Calculated properties

According to r2SCAN, Na3InV2O8 (sodium indium vanadium oxide) (space group C2/m) has an E above hull of 0.0 meV per atom, a crystal binding energy relative to isolated atoms of 5.06 eV atom⁻¹ and a crystallographic density D_x of 3.71 g/cm^3.
At the r2SCAN+U level, PuTiF7 (plutonium titanium fluoride) (space group P2_1) shows an E above hull of 0.0 meV per atom and a crystallographic density D_x of 5.13 g/cm^3.
According to r2SCAN+rVV10, PdRb2I2Br4 (space group I4/mmm) has an E above hull of 7 meV per atom, a crystal binding energy relative to isolated atoms of 2.72 eV atom⁻¹, a crystallographic density D_x of 4.70 g/cm^3 and a formation energy per atom including spin-orbit coupling of -1.056 eV atom⁻¹.
At the r2SCAN level, LiAuF5 (lithium gold fluoride) (space group P-1) shows an E above hull of 27 meV per atom, a crystal binding energy relative to isolated atoms of 3.07 eV atom⁻¹, a crystallographic density D_x of 5.15 g/cm^3 and a formation energy per atom including spin-orbit coupling of -1.757 eV atom⁻¹.
According to r2SCAN+rVV10, Cu2HfCl6 (copper hafnium chloride) (space group C2/c) has an E above hull of 61 meV per atom, a crystal binding energy relative to isolated atoms of 3.96 eV atom⁻¹, a crystallographic density D_x of 3.89 g/cm^3 and a formation energy per atom including spin-orbit coupling of -1.424 eV atom⁻¹.
At the r2SCAN+rVV10 level, C30H18N6O4S12 (space group P-1) shows an E above hull of 295 meV per atom, a crystal binding energy relative to isolated atoms of 4.99 eV atom⁻¹ and a crystallographic density D_x of 1.77 g/cm^3.
At the r2SCAN+rVV10 level, ClF3 (space group Pnma) shows an E above hull of 0.0 meV per atom, a crystal binding energy relative to isolated atoms of 1.73 eV atom⁻¹ and a crystallographic density D_x of 2.78 g/cm^3. Experiment gives it a density of 2.53 g/cm³ (solid, 153 K).
At the r2SCAN+rVV10 level, KPdPS4 (space group I4/mcm) shows an E above hull of 0.0 meV per atom, a crystal binding energy relative to isolated atoms of 3.76 eV atom⁻¹ and a crystallographic density D_x of 2.73 g/cm^3.
At the r2SCAN+rVV10 level, Ba2CaAl2Sb4 (barium calcium aluminum antimonide) (space group C2/m) shows an E above hull of 3 meV per atom, a crystal binding energy relative to isolated atoms of 3.73 eV atom⁻¹, a crystallographic density D_x of 4.92 g/cm^3 and a formation energy per atom including spin-orbit coupling of -0.912 eV atom⁻¹.
At the r2SCAN level, γ-eucryptite (LiAlSiO4) (space group Pc) shows an E above hull of 29 meV per atom, a crystal binding energy relative to isolated atoms of 6.04 eV atom⁻¹ and a crystallographic density D_x of 2.60 g/cm^3. As measured, LiAlSiO4 (low eucryptite, trigonal) has a density of 2.67 g/cm³ (293 K).
According to r2SCAN+rVV10, Na3Y2ScSe6 (sodium yttrium scandium selenide) (space group C2/m) has an E above hull of 7 meV per atom, a crystal binding energy relative to isolated atoms of 4.65 eV atom⁻¹ and a crystallographic density D_x of 4.35 g/cm^3.
At the r2SCAN level, Gd2WO6 (gadolinium tungsten oxide) (space group P2/c) shows an E above hull of 0.0 meV per atom, a crystal binding energy relative to isolated atoms of 6.92 eV atom⁻¹, a crystallographic density D_x of 8.51 g/cm^3 and a formation energy per atom including spin-orbit coupling of -3.241 eV atom⁻¹. Experimentally, Gd2WO6 (C2/c) has a formation enthalpy of -2824 kJ/mol.
At the r2SCAN+U level, RbFeF4 (rubidium iron fluoride) (space group Pbcm) shows an E above hull of 0.0 meV per atom and a crystallographic density D_x of 3.93 g/cm^3.
According to r2SCAN+rVV10, C15H11NO2 (space group P21) has an E above hull of 210 meV per atom, a crystal binding energy relative to isolated atoms of 5.34 eV atom⁻¹ and a crystallographic density D_x of 1.44 g/cm^3.
According to r2SCAN+rVV10, Rb10O3Br4 (space group I4/mmm) has an E above hull of 19 meV per atom, a crystal binding energy relative to isolated atoms of 2.87 eV atom⁻¹ and a crystallographic density D_x of 3.59 g/cm^3.
At the r2SCAN+rVV10 level, C13H12BrN3O4 (space group Cc) shows an E above hull of 363 meV per atom, a crystal binding energy relative to isolated atoms of 4.87 eV atom⁻¹ and a crystallographic density D_x of 1.75 g/cm^3.